We ran r²SCAN on Ba$_{2}$Sr$_{3}$NiCu$_{4}$ (Cmcm, orthorhombic) and found that its total magnetization per formula unit is 0.00 μ_B. We ran r²SCAN on Y$_{2}$Pt$_{3}$Si (P$\bar{1}$, triclinic) and found that its magnetic moment is 0.00 μB/formula unit. We ran r2SCANh on iron(III) niobate (FeNbO$_{4}$) (P$\bar{4}$2$_{1}$m, tetragonal) and found that its net magnetic moment is 0.00 μB/formula unit. We ran PBEsol on CaCu5-type LaCo$_{5}$ and found that its magnetic moment is 6.75 μB/formula unit. When Ag2FeGeSe4 (Pmn21) is calculated with PBEsol (remark: not the ground state), the magnetic moment is 3.95 μB per formula unit. When Y$_{2}$PbTe (R$\bar{3}$m, rhombohedral) is calculated with r2SCAN+rVV10, the magnetic moment is 0.00 μB per formula unit. We ran r²SCAN on BaCoN (P6$_{3}$/mmc, hexagonal) (remark: the magnetic order is undecided) and found that its magnetic moment per formula unit is 2.00 μB. We ran r²SCAN on Ti3ZnB4 (Pmmm) and found that its magnetic moment is 0.00 μB per formula unit.